First-principles data

Q: What does HSE06 give for S-site F (F_{S}) in Hg₃CdS₄ (Pmn2₁) (2a site at (0, 0.83, 0.13))?
A: The (+/0) charge transition level above the VBM is 0.89 eV and the (+/0) charge transition level below the CBM is 0.00 eV.

Q: What does r2SCAN with HSE06 band edges give for the O vacancy (V_{O}) in thortveitite-type Y₂Si₂O₇ (direct coordinates 0 0 0.5, Wyckoff symbol 2c) (remark: further charges may be stable)?
A: The (2+/0) charge transition level above the VBM is 4.11 eV and the (2+/0) charge transition level below the CBM is 2.49 eV.

Task: estimate the HSE06 result for S-site N (N_{S}) in AgPbAsS₃ (P2₁/c) (Wyckoff position 4e at (0.38, 0.72, 0.64)).
Answer: (+/0) charge transition level above the VBM 0.12 eV, (+/0) charge transition level below the CBM 1.96 eV, (0/-) charge transition level above the VBM 0.33 eV and (0/-) charge transition level below the CBM 1.75 eV

Q: What does r2SCAN with HSE06 band edges give for a S antisite on the Ga site (S_{Ga}) in Ga₅As₃S₃ (Pmm2) (Wyck. 2h, x/a = 0.5, y/b = 0.17, z/c = 0.5)?
A: The (2-/3-) charge transition level above the VBM is 1.60 eV and the (2-/3-) charge transition level below the CBM is 0.11 eV.

Task: estimate the r2SCAN+rVV10 with HSE06 band edges result for K on Ba's site in BaGeSiS4 (P21/m) (remark: further charges may be stable).
Answer: (0/-) charge transition level above the VBM 0.73 eV and (0/-) charge transition level below the CBM 2.67 eV

Task: estimate the r2SCAN with HSE06 band edges result for O-site N (N_{O}) in hexagonal Y₂O₃ (P3̄m1) (1a site at (0, 0, 0)).
Answer: (3+/2+) charge transition level above the VBM 0.98 eV, (3+/2+) charge transition level below the CBM 4.77 eV, (0/-) charge transition level above the VBM 2.07 eV and (0/-) charge transition level below the CBM 3.68 eV

Task: estimate the r2SCAN result for a Be–Zr defect pair (Be_{Al}–Zr_{Al}) in wurtzite AlN (P6₃mc).
Answer: (+/0) charge transition level above the VBM -0.04 eV and (0/-) charge transition level above the VBM 4.50 eV

Q: What does r2SCAN+rVV10 with HSE06 band edges give for Zr-site Sc (Sc_{Zr}) in ZrS₂ (R3̄m)?
A: The (0/-) charge transition level above the VBM is 0.02 eV and the (0/-) charge transition level below the CBM is 1.61 eV.

Task: estimate the HSE06 result for N on O's site in Ba5SrO6 (C2/m) (site 4i at 0.26 0 0.75).
Answer: (0/-) charge transition level above the VBM 2.21 eV and (0/-) charge transition level below the CBM 1.27 eV

Task: estimate the DD-RSH-CAM result for Sn-site In (In_{Sn}) in Ga₄SnO₇ (Pmn2₁).
Answer: (+/0) charge transition level above the VBM 1.68 eV, (+/0) charge transition level below the CBM 3.49 eV, (0/-) charge transition level above the VBM 3.07 eV and (0/-) charge transition level below the CBM 2.10 eV

Task: estimate the r2SCAN+rVV10 with HSE06 band edges result for a Te antisite on the Zn site (Te_{Zn}) in Cd₄ZnTe₅ (R3m).
Answer: (-/2-) charge transition level above the VBM 1.36 eV and (-/2-) charge transition level below the CBM 0.21 eV

Task: estimate the r2SCAN with HSE06 band edges result for Y-site Mg (Mg_{Y}) in YScO₃ (Ibca) (Wyckoff position 8e at (0, 0.25, 0.04)) (remark: further charges may be stable).
Answer: (0/-) charge transition level above the VBM 1.24 eV and (0/-) charge transition level below the CBM 4.37 eV

Q: What does HSE06 give for an interstitial Co atom (Coᵢ) in amorphous O₆₃.₆₄Zr₁₈.₁₈Al₁₈.₁₈ (site-averaged) (remark: this method failed its lab check; a learned potential made the glass)?
A: The (+/0) charge transition level above the VBM is 4.36 eV and the (+/0) charge transition level below the CBM is 0.91 eV.

Task: estimate the HSE06 result for F on S's site in Mg2Zn3SeS4 (I-4m2) (site 4f at 0 0.5 0.64).
Answer: (+/-) charge transition level above the VBM 2.86 eV and (+/-) charge transition level below the CBM 0.67 eV

Task: estimate the HSE06 result for an interstitial H atom (Hᵢ) in HgCd₃Se₄ (Pmn2₁).
Answer: (+/0) charge transition level above the VBM 1.14 eV and (+/0) charge transition level below the CBM 0.00 eV

Q: What does r2SCAN+rVV10 with HSE06 band edges give for P-site C (C_{P}) in In₇AlP₈ (F4̄3m) (Wyckoff position 16e at (0.88, 0.88, 0.88))?
A: The (0/-) charge transition level above the VBM is 0.06 eV and the (0/-) charge transition level below the CBM is 1.64 eV.

Q: What does HSE06 give for Li-site Tm (Tm_{Li}) in Li₂TaNbO₆ (R3) (3a site at (0, 0, 0)) (remark: further charges may be stable; 4f levels left out)?
A: The (2+/+) charge transition level above the VBM is 4.41 eV and the (2+/+) charge transition level below the CBM is 0.74 eV.

Q: What does r2SCAN+rVV10 with HSE06 band edges give for Sc-site Zr (Zr_{Sc}) in Sc₂GeSe₄ (Fd3̄m) (remark: further charges may be stable)?
A: The (+/-) charge transition level above the VBM is 1.00 eV and the (+/-) charge transition level below the CBM is 0.24 eV.

Q: What does r2SCAN with HSE06 band edges give for the N vacancy (V_{N}) in Al₅C₃N (P6₃/mmc) (remark: further charges may be stable)?
A: The (+/0) charge transition level above the VBM is 2.30 eV and the (+/0) charge transition level below the CBM is 0.02 eV.

Task: estimate the HSE06 result for Si-site Re (Re_{Si}) in amorphous O₆₆.₆₇Si₃₃.₃₃ (site-averaged) (remark: this method failed its lab check; a learned potential made the glass; HSE06 spreads holes too much in silica).
Answer: (2+/+) charge transition level above the VBM 1.16 eV, (2+/+) charge transition level below the CBM 6.33 eV, (+/0) charge transition level above the VBM 3.56 eV, (+/0) charge transition level below the CBM 3.93 eV, (0/-) charge transition level above the VBM 5.52 eV and (0/-) charge transition level below the CBM 1.97 eV

Task: estimate the HSE06 result for a Ga antisite on the Sr site (Ga_{Sr}) in Sr₂GaTaO₆ (I4/m).
Answer: (+/-) charge transition level above the VBM 2.93 eV and (+/-) charge transition level below the CBM 2.73 eV

Task: estimate the r2SCAN with HSE06 band edges result for N on O's site in smithsonite (ZnCO3) (R-3c).
Answer: (+/0) charge transition level above the VBM 0.49 eV, (+/0) charge transition level below the CBM 5.34 eV, (0/-) charge transition level above the VBM 2.48 eV and (0/-) charge transition level below the CBM 3.34 eV

Q: What does r2SCAN with HSE06 band edges give for interstitial O in Mg5ZnO6 (C2/m) (remark: further charges may be stable)?
A: The (+/0) charge transition level above the VBM is 0.85 eV, the (+/0) charge transition level below the CBM is 4.65 eV, the (0/2-) charge transition level above the VBM is 4.39 eV and the (0/2-) charge transition level below the CBM is 1.11 eV.

Q: What does r2SCAN give for a Ba–Sn defect pair (Ba_{Hf}–Sn_{Hf}) in m-HfO₂ (remark: the host may rearrange around Ba_Hf–Sn_Hf(0))?
A: The (0/-) charge transition level above the VBM is 0.75 eV.